Computed values

crystal & space group & method & remark & result \\
\hline
alpha-NaMnO2 & C2/m & r²SCAN+U+rVV10 & - & volume of the unit cell 85.12 Å³; number of atoms in the cell 8 \\
NaHS & P2_1/m & DFT (LDA) & - & volume of the unit cell 92.95 Å³; number of formula units Z 2; volume per atom 15.49 Å³ \\
Ir3Te2 & R32 & PET-OMat-S (machine-learned potential) & - & volume of the unit cell (hexagonal axes, 15 atoms) 306.2 Å³ \\
Sc3Ni15Rh5P6 & R3m & DFT (r2SCAN) & - & volume of the unit cell (hexagonal axes, 87 atoms) 1070 Å³ \\
alpha-Sn4Ir & - & BEEF-vdW & - & volume of the unit cell 366.9 Å³; number of formula units Z 3 \\
Cu2P2Se7 & C2/m & DFT-PBEsol & - & volume of the unit cell 502.2 Å³; number of formula units Z 2; volume per atom 22.83 Å³ \\
NbTiSr2Se6 & P-3m1 & DFT (LDA) & - & volume of the unit cell 233.9 Å³; number of atoms in the cell 10 \\
ScPdPtZn & F-43m & hybrid DFT (HSE06) & - & volume of the unit cell 255.3 Å³; number of atoms in the cell 16; volume per atom 15.96 Å³ \\
Y2NP & R-3m & DFT-PBEsol & - & volume of the unit cell (hexagonal axes, 12 atoms) 213.9 Å³ \\
PtRu2 & R32 & vdW-DF & - & volume of the unit cell (hexagonal axes) 269.3 Å³; number of formula units Z 6 \\
SrRh2Sn2 & I4/mmm & DFT (r2SCAN) & - & volume of the unit cell 226.9 Å³; number of formula units Z 2 \\
Cu & Fm-3m & DFT-PBE & - & volume of the unit cell (4 atoms) 48.08 Å³; volume per atom 12.02 Å³ \\
DyMn2O6 & P-31m & DFT-PBEsol & not the ground state & volume of the unit cell (Z = 1) 98.22 Å³; volume per atom 10.91 Å³ \\
C16H10HgN4S4 & C2 & rVV10 & - & volume of the unit cell 859.1 Å³; number of atoms in the cell 70 \\
Fe13Co2Ir & P4/mmm & PET-OMat-S (machine-learned potential) & - & volume of the unit cell (16 atoms) 189.2 Å³; volume per atom 11.83 Å³ \\
Sn4S2SeTe & C2/m & optB88-vdW & - & volume of the unit cell 440.0 Å³; number of formula units Z 2 \\
AlRhY2 & Fm-3m & DFT-PBEsol & - & volume of the unit cell (16 atoms) 339.2 Å³ \\
Cs2GeF2BrCl3 & Fmm2 & DFT (r2SCAN) & - & volume of the unit cell (36 atoms) 1053 Å³ \\
DyCdSrSbO6 & F-43m & SevenNet-0 (machine-learned potential) & - & volume of the unit cell (40 atoms) 582.6 Å³ \\
FeK2Cl4 & P2_1 & r²SCAN+U+rVV10 & - & volume of the unit cell (14 atoms) 395.1 Å³ \\
CoSr2O2Cl2 & I4/mmm & r²SCAN+rVV10 & - & volume of the unit cell 244.2 Å³; number of formula units Z 2; volume per atom 17.44 Å³ \\
SnPdAg2 & Pm & DFT-PBE & - & volume of the unit cell 146.1 Å³; number of atoms in the cell 8 \\
CdHg2S2Se & C2 & DFT (r2SCAN) & - & volume of the unit cell (12 atoms) 303.9 Å³; volume per atom 25.32 Å³ \\
Sn4La10O3 & I4/mmm & DFT-PBEsol & - & volume of the unit cell (34 atoms) 895.2 Å³ \\